DFT results

S3 Sn1 Sr2 (Immm) was studied in r2SCAN+rVV10, where its CBM effective mass equals 0.22 m_0. Within r2SCAN+rVV10, As2 La4 Sb1 Se1 (P2/m) is found to have an elastic constant C11 of 120 GPa, an elastic constant C12 of 36.0 GPa, an elastic constant C13 of 50.3 GPa, an elastic constant C22 of 119 GPa, an elastic constant C23 of 50.4 GPa and an elastic constant C33 of 105 GPa. Within PBEsol, BaVN3 (Cmcm) (at 4 GPa) is found to have a lowest zone-center optical phonon frequency (negative if imaginary) of -383.0 cm-1. ordered PbSr0.5Ca0.5Te2 (P2/m) was studied in PBEsol, where its hole conductivity effective mass (directional harmonic mean) equals 0.281 m_0. Ag12 Au1 Cu1 (Cmmm) ([100] axis strained uniaxially by +1%) was studied in PBEsol, where its theoretical band gap equals 0.00 eV. Zr2Nb2CN (P3m1) was studied in PBEsol, where its lowest zone-center optical phonon frequency (negative if imaginary) equals 56.35 cm-1. Within HSE06, a vacant O site in O20 Sn7 Ti3 (Cmmm) (Wyckoff 8o, x = 0.2, y = 0, z = 0.3) (remark: further charges may be stable) is found to have a charge-state transition level (+2/0) referenced to the VBM of 2.42 eV and a charge-state transition level (+2/0) under the CBM of 1.28 eV. A vacant Ac site in Ac2 Cs2 Se6 Zr1 (C2/m) (under the most favorable growth conditions for the defect) was studied in r2SCAN+rVV10 with HSE06 band edges (remark: further charges may be stable), where its energy of formation for net charge +3 with the electron chemical potential at the VBM equals 0.34 eV, its energy of formation for net charge +2 with the electron chemical potential at the VBM equals 0.97 eV, its energy of formation for net charge +1 with the electron chemical potential at the VBM equals 1.43 eV, its energy of formation for net charge 0 with the electron chemical potential at the VBM equals 2.79 eV, its energy of formation for net charge -1 with the electron chemical potential at the VBM equals 3.49 eV and its energy of formation for net charge -2 with the electron chemical potential at the VBM equals 5.14 eV.